Pd8SeS [P-4]
functional: PBEsol+DMFT
γ: 12.62 mJ/(mol K²)

trinickel tellurate (Ni3TeO6) [R3, #146]
functional: r2SCAN+U
vibrational entropy at 50 K: 6 J/(mol K)
vibrational entropy at 100 K: 32 J/(mol K)
vibrational entropy at 200 K: 104 J/(mol K)
vibrational entropy at 298 K: 170 J/(mol K)
vibrational entropy at 600 K: 319 J/(mol K)
vibrational entropy at 1000 K: 440 J/(mol K)

Fe$_{4}$Au [I4/m, #87]
functional: r²SCAN
energy above the convex hull: 40 meV atom⁻¹
atomisation energy per atom: 4.38 eV atom⁻¹
electronic density of states at the Fermi level N(E$_{F}$): 0.61 per eV per atom
bare electronic specific heat coefficient γ: 7.20 mJ/(mol K²)
density ρ: 10.66 g cm⁻³
formation energy with SOC: 0.024 eV atom⁻¹

AuCoTe$_{2}$ [P6$_{3}$/mmc, #194]
functional: PBEsol+DMFT
γ: 5.188 mJ/(mol K²)

Mn$_{4}$PdNi [Amm2, #38]
functional: PBEsol+DMFT
γ: 26.370 mJ/(mol K²)

CoPtSi$_{4}$ [P4/mmm, #123]
functional: PBEsol+DMFT
γ: 3.084 mJ/(mol K²)

NbPd$_{6}$Cu [P4/mmm, #123]
functional: r²SCAN
energy above the convex hull: 1 meV atom⁻¹
atomisation energy per atom: 4.67 eV atom⁻¹
electronic density of states at the Fermi level N(E$_{F}$): 0.70 per eV per atom
bare electronic specific heat coefficient γ: 13.12 mJ/(mol K²)
density ρ: 11.18 g cm⁻³

Li3VO4 [Pmn21]
functional: r²SCAN
molar heat capacity at constant volume at 50 K: 11.2 J/(mol K)
molar heat capacity at constant volume at 100 K: 42.4 J/(mol K)
molar heat capacity at constant volume at 200 K: 104.8 J/(mol K)
molar heat capacity at constant volume at 298 K: 140.0 J/(mol K)
molar heat capacity at constant volume at 600 K: 180.0 J/(mol K)
molar heat capacity at constant volume at 1000 K: 192.0 J/(mol K)